Computed values

* TlH2PO3 (thallium dihydrogen phosphite) in #33: r2SCAN shifted to the HSE06 gap onset of direct absorption at 1 per μm 5.43 eV, calculated onset above band gap 0.58 eV, onset of direct absorption at 10 per μm 5.64 eV, direct absorption at 589 nm 0.00 per μm, efficiency of an ideal solar cell 0.5 μm thick by direct absorption 0.0 %
* Ca2AlF8 in #12: r2SCAN elastic constant (C46) 14.4 GPa
* KH2PO4 (monopotassium phosphate) in #122: r2SCAN (remark: has imaginary modes) most imaginary phonon frequency -749 cm-1, highest phonon frequency 1428 cm-1, highest longitudinal phonon frequency at gamma 1428 cm-1
* Mn2Fe2PdNi5 in #47: SevenNet-l3i5 (machine-learned potential) energy of formation -0.1 eV/atom